Q: What does GGA-PBEsol give for CuInSe2 (C2/m) (remark: doubtful)?
A: The energy relative to the R-3m order is 8.090 meV/atom.